- MnPd5Au2 (Pbam): r²SCAN field gradient Vzz (Mn) 0.53 ×10²¹ V/m², field gradient's asymmetry (Mn) 0.72, quadrupole coupling size (Mn) 4.22 MHz, highest NQR line (Mn) 1.17 MHz
- hexagonal MgIr3B2 (P6/mmm): r²SCAN field gradient Vzz (Mg) -0.16 ×10²¹ V/m², field gradient's asymmetry (Mg) 0.00, quadrupole coupling size (Mg) 0.786 MHz, highest NQR line (Mg) 0.236 MHz, field gradient's asymmetry (B) 0.00
- trigonal KLuCr2O8 (P-3m1): r²SCAN field gradient Vzz (K) -1.83 ×10²¹ V/m², field gradient's asymmetry (K) 0.00, quadrupole coupling size (K) 2.66 MHz, highest NQR line (K) 1.33 MHz, field gradient Vzz (Lu) -10.4 ×10²¹ V/m², field gradient's asymmetry (Lu) 0.00
- tetragonal YMg2Ge (P4/mmm): r²SCAN field gradient Vzz (Ge) 12.6 ×10²¹ V/m², field gradient's asymmetry (Ge) 0.00, quadrupole coupling size (Ge) 59.6 MHz, highest NQR line (Ge) 9.93 MHz